DFT results

VAl (P21/m, monoclinic) was studied in DFT-r2SCAN, where its total EPC strength λ equals 0.320 and its 300 K electron mean free path equals 6.323 nm.
Within DFT-r2SCAN, Zr3Pd (Pm-3n) (remark: doubtful) is found to have a total EPC strength λ of 1.391 and a 300 K electron mean free path of 1.258 nm.
Within DFT-r2SCAN, WTaNbAl9 (Fmm2, orthorhombic) is found to have a total EPC strength λ of 0.496 and a 300 K electron mean free path of 6.063 nm.